First-principles data

r²SCAN+rVV10 with HSE06 band edges gives a cubic LaCd(110)/cubic CuCl(110) Schottky contact (remark: this method failed a lab check: a barrier's change between two metals on one substrate) a barrier height Φ_Bn of 0.45 eV and a barrier height Φ_Bp of 1.91 eV. r²SCAN with HSE06 band edges predicts that a hydrogen vacancy defect in α-potassium hydrogen difluoride [I4/mcm] has a number of unpaired electrons in the +1 charge state of 0.00, a number of unpaired electrons in the 0 charge state of 1 and a number of unpaired electrons in the -1 charge state of 0.00.